Q: What does PBEsol give for Zn₂SSe (space group P4̄m2)?
A: The unit-cell volume is 166.2 Å³, the number of formula units Z is 2 and the volume per atom is 20.77 Å³.